| Compound | Symmetry | Functional | Remark | Result |
|---|---|---|---|---|
| SrIn | Fdd2 | r2SCAN+SOC | The undoped crystal's own electrons and holes change the coefficient by 10 μV/K or more up to 10²⁰ per cm³ at 300 K, up to 10²¹ at 600 K and up to 10²¹ at 900 K, and the second set's often at heavier doping and lower temperature too. Those values, of which some even have their sign reversed, hang on the overlap, and on giving electrons and holes the same relaxation time. r2SCAN can close a real gap. HSE06 gives these bands no gap | intrinsic Saa(300 K) -35 μV/K; intrinsic Saa(600 K) -52 μV/K; intrinsic Saa(900 K) -56 μV/K; undoped b-axis Seebeck coefficient at 300 K -76 μV/K; undoped b-axis Seebeck coefficient at 600 K -120 μV/K; undoped b-axis Seebeck coefficient at 900 K -129 μV/K |
| MgHgSn2As4 | I-4 | HSE06+SOC | - | thermoelectric power of the undoped crystal at 300 K -560 μV/K; thermoelectric power of the undoped crystal at 600 K -271 μV/K; thermoelectric power of the undoped crystal at 900 K -175 μV/K |
| Na2AgAs | Cmcm | r2SCAN+SOC | The undoped crystal's own electrons and holes change the coefficient by 10 μV/K or more up to 10¹⁸ per cm³ at 900 K, and the second set's often at heavier doping and lower temperature too. Those values hang on the gap, and on giving electrons and holes the same relaxation time. r2SCAN usually makes a gap too narrow. HSE06 gives these bands a gap of 1.22 eV | thermoelectric power of the undoped crystal at 600 K -354 μV/K; thermoelectric power of the undoped crystal at 900 K -282 μV/K |
| monoclinic HgZn2Se3 | Cc | HSE06+SOC | - | thermoelectric power of the undoped crystal at 900 K -530 μV/K |
| monoclinic MoO2Br2 | Cc | HSE06+SOC | - | S (undoped, second-best conducting axis, 900 K) -440 μV/K; 900 K undoped thermopower along the axis of third-highest σ 1115 μV/K |
| half-Heusler TiRhSb | F-43m | r2SCAN+SOC | The undoped crystal's own electrons and holes change the coefficient by 10 μV/K or more up to 10¹⁹ per cm³ at 900 K, and the second set's often at heavier doping and lower temperature too. Those values hang on the gap, and on giving electrons and holes the same relaxation time | thermoelectric power of the undoped crystal at 600 K -88 μV/K; thermoelectric power of the undoped crystal at 900 K 57 μV/K |
| AgInTeSe | I212121 | r2SCAN+SOC | The undoped crystal's own electrons and holes change the coefficient by 10 μV/K or more up to 10¹⁸ per cm³ at 600 K and up to 10¹⁹ at 900 K, and the second set's often at heavier doping and lower temperature too. Those values, of which some even have their sign reversed, hang on the gap, and on giving electrons and holes the same relaxation time. r2SCAN usually makes a gap too narrow. HSE06 gives these bands a gap of 0.81 eV | intrinsic Saa(300 K) -515 μV/K; intrinsic Saa(600 K) -256 μV/K; intrinsic Saa(900 K) -175 μV/K; undoped b-axis Seebeck coefficient at 300 K -510 μV/K; undoped b-axis Seebeck coefficient at 600 K -250 μV/K; undoped b-axis Seebeck coefficient at 900 K -169 μV/K |
| trigonal ordered Mg0.125Cd0.875O | P3m1 | r2SCAN+SOC | The undoped crystal's own electrons and holes change the coefficient by 10 μV/K or more up to 10¹⁹ per cm³ at 600 K and up to 10²⁰ at 900 K, and the second set's often at heavier doping and lower temperature too. Those values, of which some even have their sign reversed, hang on the gap, and on giving electrons and holes the same relaxation time. r2SCAN usually makes a gap too narrow. HSE06 gives these bands a gap of 1.45 eV | intrinsic Saa(300 K) -696 μV/K; intrinsic Saa(600 K) -338 μV/K; intrinsic Saa(900 K) -228 μV/K; Sc (undoped, 300 K) -761 μV/K; Sc (undoped, 600 K) -375 μV/K; Sc (undoped, 900 K) -254 μV/K |